First-principles data

Task: estimate the r2SCAN meta-GGA result for Mg4Ag3Ga4 in C2/m.
Answer: calculated band gap 0.00 eV

Q: What does r2SCAN meta-GGA give for Ga4PtPdY2 in No. 38?
A: The interband ε2 (3 eV) is 13 and the interband ε2 (5 eV) is 10.

Task: estimate the GGA-PBEsol result for Zn-site Al (Al_Zn) (site 6 of 6) in zinc monoxide (ZnO) in No. 156 (1 in every 18 substituted).
Answer: calculated widest gap near the Fermi level 0.387 eV and calculated gap between filled and empty levels 0.000 eV
In experiments on undoped ZnO (phase not stated), the band gap is 3.25 eV (nominal ZnOx contact layer).

Q: What does HSE06 hybrid DFT give for PdRhTi4 in No. 123?
A: The density of states within about 0.2 eV of the Fermi level is 0.419 states/eV per atom.